* LuZn₃ (Cmcm, no. 63): r²SCAN magnetic moment 0.00 μB/formula unit
* AsGaRh₃ (P4/nmm, no. 129): r²SCAN total spin moment 0.00 μB per formula unit
* AuF₆FeRb₂ (Fm3̄m, no. 225): r²SCAN+U total spin moment 0.00 μB per formula unit
* CuF₆La (R3̄m, no. 166): r²SCANh (remark: other calculations of this phase find no net moment) total magnetic moment 2.0 μB per formula unit
* H₆IrKMg (P3m1, no. 156): r²SCAN total magnetic moment per formula unit 0.00 μB
* AsMn₉Mo₄ (P6₃/mmc, no. 194): GGA-PBE (remark: another spin order may be lower) total spin moment 23.18 μB per formula unit
* Fe₇O₁₂Zn₂ (Cm, no. 8): r²SCAN+U total magnetic moment 0.00 μB per formula unit
* Sc2S (R-3m): r²SCAN total spin moment per formula unit 0.00 μB
* GdInPt₂ (P6₃/mmc, no. 194): HISS total spin moment 7.32 μB per formula unit
* Co₁₁Ge₅Mn₄ (R3̄m, no. 166): GGA-PBE magnetic moment per formula unit 23.96 μB
* HfO₆SrTi₂ (R32, no. 155): r²SCAN (remark: another spin order may be lower) magnetic moment 1.92 μB per formula unit
* CoFeMn (Pnma, no. 62): GGA-PBE magnetic moment 6.56 μB per formula unit
* GaIrSi (Cmce, no. 64): r²SCAN magnetic moment 0.00 μB per formula unit
* V6Al2Sn (C2/m): r²SCAN net moment 0.00 μB/formula unit
* V2WO6 (P42/mnm): GGA-PBE net magnetic moment 0.00 μB per formula unit
* As₂Mn₄SrTe₂ (I4/mmm, no. 139): r²SCAN+rVV10 net moment per formula unit 0.00 μB